Calculated properties

MnZn3PrN4 in P21/m, No. 11 by DFT (r2SCAN) => mean atomic volume 12 Å^3/atom
MnNa2N2 in Ibam, No. 72 by DFT-PBEsol => mean atomic volume 13 Å^3/atom
NaCu3VS4 in P-43m by DFT (r2SCAN) => mean atomic volume 19 Å^3/atom
Hg2LiBSe4 in I-4, No. 82, (001) biaxial strain, ε = +1.5% by DFT (r2SCAN) => mean atomic volume 23 Å^3/atom